First-principles data

Task: estimate the r2SCAN meta-GGA result for Nb3O7F (No. 8).
Answer: phonon entropy Sph(50 K) 9 J/(mol K), phonon entropy Sph(100 K) 43 J/(mol K), phonon entropy Sph(200 K) 128 J/(mol K), phonon entropy Sph(298 K) 201 J/(mol K), phonon entropy Sph(600 K) 363 J/(mol K) and phonon entropy Sph(1000 K) 496 J/(mol K)

Task: estimate the r2SCAN meta-GGA result for V6ReOs (No. 123).
Answer: E_hull 5 meV per atom, cohesion energy 5.83 eV atom⁻¹, Fermi-level density of states 0.65 per eV per atom, γ_bare 12.24 mJ/(mol K²), theoretical density 10.61 g/cm³ and ΔEf with SOC -0.364 eV atom⁻¹

Task: estimate the PBEsol+DMFT result for CaFe2Si2 (No. 139) (uniaxially strained by +2% along [100]).
Answer: Sommerfeld coefficient γ 45.670 mJ/(mol K²)

Task: estimate the r²SCAN+rVV10 result for non-crystalline (In2O3)0.387(Al2O3)0.294(SnO2)0.185(ZnO)0.134 (remark: a learned potential made the glass).
Answer: S_vib(300 K) 2.31 k_B per atom and zero-point energy per atom 71.7 meV per atom

Q: What does a learned potential, harmonic, at constant volume, without any electrons' part, on a structure that the potential relaxed and DFT didn't give for In2SbTe (P4/mmm)?
A: The lattice specific heat Cv at 298 K (harmonic phonons, ML potential) is 98.0 J/(mol K).

Q: What does r2SCAN meta-GGA give for LaY12In3 (P4/mmm)?
A: The E_hull is 62 meV per atom, the cohesion energy is 4.00 eV atom⁻¹, the Fermi-level density of states is 0.88 per eV per atom, the γ_bare is 33.1 mJ/(mol K²) and the theoretical density is 5.29 g/cm³.

Task: estimate the r2SCAN meta-GGA result for Pt2AlSn (No. 11).
Answer: E_hull 76 meV per atom, cohesion energy 5.34 eV atom⁻¹, Fermi-level density of states 0.31 per eV per atom, γ_bare 2.96 mJ/(mol K²), theoretical density 12.34 g/cm³ and ΔEf with SOC -0.751 eV atom⁻¹

Task: estimate the PBEsol+DMFT result for Co4N3 (No. 139).
Answer: Sommerfeld coefficient γ 25.389 mJ/(mol K²)

Task: estimate the PBEsol+DMFT result for Pd2SeS3 (No. 164).
Answer: Sommerfeld coefficient γ 5.478 mJ/(mol K²)

Q: What does PBEsol+DMFT give for hcp Ru?
A: The Sommerfeld coefficient γ is 2.181 mJ/(mol K²).
In experiments on it, the Sommerfeld coefficient is 2.8 mJ/(mol K²) (A3).

Q: What does r2SCAN meta-GGA give for Mg12In3Sn (P4/mmm)?
A: The E_hull is 14 meV per atom, the cohesion energy is 2.05 eV atom⁻¹, the Fermi-level density of states is 0.38 per eV per atom, the γ_bare is 14.4 mJ/(mol K²), the theoretical density is 3.53 g/cm³ and the ΔEf with SOC is -0.120 eV atom⁻¹.

Task: estimate the r²SCAN, quasi-harmonic to first order, at constant pressure, with the electrons' part, if any result for K2LaSb3O10 (No. 195).
Answer: heat capacity at constant pressure at 300 K (r2SCAN) 310 J/(mol K)